Simulation summary

Mg2TiIn3S8 (R-3m), Ca substituting for Mg, 1 in 4 by r²SCAN => density of states within about 0.4 eV of the Fermi level 0.173 states/eV per atom, spin polarisation near the Fermi level 90.20 %, net spin moment of the cell 1.995 μB, largest spin moment on one atom 0.814 μB
RhBi (#62) by r²SCAN => permittivity at 633 nm (ε1) 1.4, permittivity at 633 nm (ε2) 20
C<sub>11</sub>H<sub>11</sub>NO<sub>4</sub>S (#2) by r2SCAN+rVV10 => hole mass (at 4° from a) 4.0 m_e, hole mass (at 6° from the normal to the ab plane) 8.5 m_e, hole mass (at 12° from the normal to the ac plane) 27 m_e
RbSi (P3m1) by rSCAN => density of states within about 0.2 eV of the Fermi level 0.329 states/eV per atom, mean Fermi velocity 3.791 10⁵ m/s
Ca2N2Cl (C2/c) by PBEsol => density of states within about 0.2 eV of the Fermi level 0.387 states/eV per atom, shear modulus (Hill average) 28.72 GPa, Young's modulus (Hill average) 73.55 GPa, Poisson's ratio (Hill average) 0.280, longitudinal speed of sound in a polycrystal 5.689 km/s, transverse speed of sound in a polycrystal 3.143 km/s
CrNi6Rh2 (C2/m) by r²SCAN => states at the Fermi level 1.03 per eV per atom
SrCuSn<sub>3</sub> (#63) by r²SCAN => reflectance (450 nm) 53 %, reflectance (550 nm) 61 %, reflectance (633 nm) 63 %, reflectance (650 nm) 63 %
Zr3In (Pm-3m) by r²SCAN => redness a* less yellowness b* -4.1
RaLaCoIrO<sub>6</sub> (#1) by r2SCAN+U shifted to the HSE06 gap => refractive index at 589 nm (at 53° from b) 2.50, refractive index at 589 nm (at 35° from c) 2.67, refractive index at 589 nm (at 32° from a) 3.19
Pt<sub>2</sub>TiAl (#59) by r²SCAN => reflectance (450 nm) 48 %, reflectance (550 nm) 48 %, reflectance (633 nm) 54 %, reflectance (650 nm) 55 %
Pt<sub>4</sub>SeS<sub>3</sub> (#115) by r²SCAN => volume 19.4 Å³ per atom
film of cubic Ir(110) on tetragonal SnO<sub>2</sub>(100) by r2SCAN+rVV10 with HSE06 band edges (remark: this method failed a lab check: a barrier's change between two metals on one substrate) => electron barrier 0.36 eV, hole barrier 2.50 eV